Computed values

formula & space group & method & result \\
\hline
ScInAlN3 & Imm2 & PET-OMat-S+D3(BJ) (machine-learned potential) & volume of the conventional unit cell 129.6 Å³; number of formula units Z 2 \\
InAg$_{2}$Zr & P4mm, No. 99 & r²SCAN & volume of the unit cell (Z = 1) 78.63 Å³ \\
M-YTaO4 & C2/c & r²SCAN & conventional cell volume 294.3 Å³; number of atoms in the cell 24 \\
brownmillerite Sr2In2O5 & Ima2 & r²SCAN & volume of the unit cell (Z = 4) 564.8 Å³ \\